formula & space group & functional & result \\
\hline
C15 TaV2 & Fd-3m & PET-MAD-S 1.6 (machine-learned potential) & cell volume 357.9 Å³; number of atoms in the cell 24 \\
As2BaCaZn & #36 & r2SCAN meta-GGA & volume of the conventional unit cell (Z = 4) 534.3 Å³; volume per atom 26.72 Å³ \\